{"compound": "K2CuVSe4", "space_group": "Fddd", "system": "(100) surface, 6.9 Å film", "method": "GGA-PBEsol", "remark": "doubtful: the run may have ended in a false, metastable or unconverged electronic or spin state", "work function [eV]": 3.98}